LaMgNi4 [F-43m] was studied in DFT (r2SCAN), where its conventional cell volume (Z = 4) equals 355.0 Å³ and its volume per atom equals 14.79 Å³.